DFT results

Compound	Symmetry	Case	Theory	Remark	Result
SrWON2	No. 1	carbon at the nitrogen position, on the 1a site, fractional coordinates 1.0, 0.03, 0.5	r2SCAN with HSE06 band edges	-	ZPL position for electron capture by a center of charge 0 0.71 eV; E_rel (e⁻ capture at q = 0) 0.47 eV; mean energy of the phonons coupled to electron capture by a center of charge 0 57 meV; Huang–Rhys factor (lower bound) for electron capture in the 0 charge state 8.3; classical electron capture barrier for charge state 0 0.03 eV
ordered Mg0.5Zn0.5Se	No. 26	selenium on the zinc site	r2SCAN+rVV10 with HSE06 band edges	further charges may be stable	ZPL position for hole capture by a center of charge -2 1.75 eV; relaxation energy for hole capture in charge state -2 0.42 eV; average phonon energy ⟨ħω⟩ for hole trapping at a defect of charge -2 20 meV; classical barrier for nonradiative hole capture in charge state -2 1.05 eV; luminescence peak if a centre of charge -2 captures a hole radiatively 1.33 eV; free-to-bound emission linewidth at room temperature (hole capture in charge state -2) 0.36 eV
C	No. 227	sodium interstitial defect	DD-RSH-CAM	further charges may be stable	ZPL position for hole capture by a center of charge 0 4.08 eV; relaxation energy for hole capture in charge state 0 1.28 eV; average phonon energy ⟨ħω⟩ for hole trapping at a defect of charge 0 58 meV; lower limit of the Huang-Rhys parameter for hole capture at q = 0 22.1; classical barrier for nonradiative hole capture in charge state 0 1.52 eV; luminescence peak if a centre of charge 0 captures a hole radiatively 2.79 eV
Ba2MgBiSb	Cmc21	C on Sb's site	r2SCAN+rVV10 with HSE06 band edges	-	ZPL position for hole capture by a center of charge -1 0.68 eV; relaxation energy for hole capture in charge state -1 0.26 eV; average phonon energy ⟨ħω⟩ for hole trapping at a defect of charge -1 23 meV; lower limit of the Huang-Rhys parameter for hole capture at q = -1 11.2; classical barrier for nonradiative hole capture in charge state -1 0.17 eV; luminescence peak if a centre of charge -1 captures a hole radiatively 0.42 eV